First-principles data

Dy3Ga2Ni6 in Im-3m | r²SCAN | interband part of Im ε(ω) at a photon energy of 0.5 eV 96 | interband part of Im ε(ω) at a photon energy of 0.75 eV 65 | interband part of Im ε(ω) at a photon energy of 1 eV 35 | interband part of Im ε(ω) at a photon energy of 1.25 eV 26 | interband part of Im ε(ω) at a photon energy of 1.5 eV 29 | interband part of Im ε(ω) at a photon energy of 2 eV 25
Ba3MgO9Sn2 in P-3m1, 119Sn Mössbauer parameters | r²SCAN | Sn Mössbauer isomer shift with respect to CaSnO3 or SnO2 0.07 mm/s | quadrupole splitting ΔE_Q of Sn 0.02 mm/s | electric field gradient V_zz at Sn -0.25 ×10²¹ V/m² | η_Q(Sn) 0.00
AsK2Li4Sb in Pmm2, biaxial ε_∥ = +1.5%, (001) plane | r²SCAN | volume 25.8 A^3/atom
CuHg2BSe2S2 in Pmn21 | r²SCAN | formation energy -0.27 eV/atom